{"compound": "AsLi₃P₂Y₂", "space_group": "R-3m", "method": "DFT (r2SCAN)", "unit-cell volume (hexagonal axes, Z = 6) [Å³]": 876.0, "volume per atom [Å³]": 18.25}
{"compound": "calcium aluminum gallium selenide (Ca₂Al₃GaSe₈)", "space_group": "Pm", "method": "DFT (PBEsol)", "unit-cell volume (14 atoms) [Å³]": 342.4}
{"compound": "Ca6As3Br2Cl", "space_group": "P31m", "method": "PET-OMat-S (machine-learned potential)", "unit-cell volume [Å³]": 380.1, "number of atoms in the cell": 12, "volume per atom [Å³]": 31.67}
{"compound": "BiFeO₆RuTi", "space_group": "R3", "method": "SevenNet-l3i5 (machine-learned potential)", "unit-cell volume (hexagonal axes) [Å³]": 367.5, "number of atoms in the cell": 30}
{"compound": "sodium lithium platinum oxide (Na₂Li₂PtO₄)", "space_group": "Cm", "method": "hybrid DFT (HSE06)", "unit-cell volume (Z = 2) [Å³]": 219.9}
{"compound": "AsBi₃Ca₂Sr₂Zn₂", "space_group": "Cm", "method": "DFT (PBEsol)", "unit-cell volume [Å³]": 574.2, "number of formula units Z": 2}
{"compound": "CrAl₃ intermetallic", "space_group": "I4/mmm", "method": "DFT (r2SCAN)", "unit-cell volume [Å³]": 117.6, "number of formula units Z": 2}
{"compound": "Ti₄Co₅Ni intermetallic", "space_group": "P4/mmm", "method": "DFT (r2SCAN)", "unit-cell volume (Z = 1) [Å³]": 128.2}
{"compound": "cobalt nickel silicide (CoNiSi)", "space_group": "Pnma", "method": "DFT (r2SCAN)", "unit-cell volume (Z = 4) [Å³]": 127.7}
{"compound": "MoIrPtAl₇ intermetallic", "space_group": "I4mm", "method": "DFT (r2SCAN)", "unit-cell volume [Å³]": 323.8, "number of formula units Z": 2}
{"compound": "zinc manganese oxide (ZnMn₃O₆)", "space_group": "R3", "method": "DFT (r2SCAN)", "unit-cell volume (hexagonal axes, Z = 3) [Å³]": 294.9, "volume per atom [Å³]": 9.830}
{"compound": "CoFe intermetallic", "space_group": "Pmm2", "method": "MEAM (force field)", "unit-cell volume [Å³]": 91.59, "number of formula units Z": 4, "volume per atom [Å³]": 11.45}
{"compound": "tin lead silicide (Sn₂PbSi₅)", "space_group": "Cmm2", "method": "DFT (PBEsol)", "unit-cell volume [Å³]": 405.6, "number of atoms in the cell": 16}
{"compound": "AlCa₂F₁₃Li₉N", "space_group": "I4/mmm", "method": "DFT (r2SCAN)", "unit-cell volume (104 atoms) [Å³]": 968.2}
{"compound": "Mg₂HfTiAg₈ intermetallic", "space_group": "Immm", "method": "DFT (r2SCAN)", "unit-cell volume [Å³]": 421.0, "number of formula units Z": 2}
{"compound": "Cd3ZnSe4", "space_group": "P-43m", "method": "Stillinger-Weber (force field)", "unit-cell volume (8 atoms) [Å³]": 211.2}
{"compound": "CaF₂ (calcium difluoride)", "space_group": "P4₂/mnm", "method": "PET-MAD-S 1.6+D3(BJ) (machine-learned potential)", "unit-cell volume (6 atoms) [Å³]": 94.62, "volume per atom [Å³]": 15.77}
{"compound": "VGe₂ (vanadium digermanide)", "space_group": "Pnma", "method": "DFT (r2SCAN)", "unit-cell volume (Z = 4) [Å³]": 182.1, "volume per atom [Å³]": 15.18}
{"compound": "Zr5GeTa2C2", "space_group": "I4/mmm", "method": "PET-MAD-S 1.6 (machine-learned potential)", "unit-cell volume [Å³]": 354.5, "number of formula units Z": 2}
{"compound": "GeSb (germanium antimonide)", "space_group": "P-3m1", "method": "r²SCAN+rVV10", "unit-cell volume [Å³]": 110.9, "number of formula units Z": 2, "volume per atom [Å³]": 27.72}
{"compound": "Fe (elemental iron)", "space_group": "Fm-3m", "method": "PET-OMat-S (machine-learned potential)", "unit-cell volume (4 atoms) [Å³]": 41.32}
{"compound": "MgTe", "space_group": "Fm-3m", "method": "PBE+D4", "unit-cell volume (8 atoms) [Å³]": 209.7}
{"compound": "calcium thorium germanide (CaThGe₃)", "space_group": "Pmmn", "method": "DFT (r2SCAN)", "unit-cell volume (10 atoms) [Å³]": 238.1}
{"compound": "Ta2NbMo2Rh", "space_group": "I4/mmm", "method": "DFT (PBEsol)", "unit-cell volume [Å³]": 386.9, "number of formula units Z": 4}
{"compound": "RhGa₃ intermetallic", "space_group": "P4₂/mnm", "method": "revPBE+D3", "unit-cell volume (Z = 4) [Å³]": 272.2}
{"compound": "MnOPmSe₂", "space_group": "P4/nmm", "method": "DFT (r2SCAN)", "unit-cell volume [Å³]": 202.1, "number of atoms in the cell": 10}
{"compound": "titanium molybdenum nickel germanide (TiMo₂NiGe₈)", "space_group": "Pm", "method": "DFT (PBE)", "unit-cell volume (Z = 1) [Å³]": 194.8, "volume per atom [Å³]": 16.23}
{"compound": "Lu₃Pt₄ intermetallic", "space_group": "R-3", "method": "DFT (r2SCAN)", "unit-cell volume (hexagonal axes) [Å³]": 810.6, "number of formula units Z": 6, "volume per atom [Å³]": 19.30}
{"compound": "Ti₄CdAg intermetallic", "space_group": "Pmmn", "method": "MACE-MPA-0 (machine-learned potential)", "unit-cell volume [Å³]": 213.6, "number of atoms in the cell": 12}
{"compound": "CsKNaLiTe2", "space_group": "Pmm2", "method": "DFT (r2SCAN)", "unit-cell volume [Å³]": 216.6, "number of atoms in the cell": 6}
{"compound": "orthorhombic TiNiSi", "space_group": "Pnma", "method": "PET-OMat-S (machine-learned potential)", "unit-cell volume (12 atoms) [Å³]": 158.2, "volume per atom [Å³]": 13.18}
{"compound": "ThCl4", "space_group": "I41/amd", "method": "DFT (PBE)", "unit-cell volume (20 atoms) [Å³]": 569.2}